Computed values

When GaKBr6 (P1, #1) (in the unit cell of RbGaBr6) is calculated with r²SCAN (remark: doubtful), the reciprocal of the direction-averaged inverse hole effective mass is 3.408 mₑ.
We ran r²SCAN on Ga2Rh4NiCo (P4/mmm, #123) and found that its fractional change in magnetic moment per fractional change in volume is 0.31 and its bulk modulus is 219 GPa.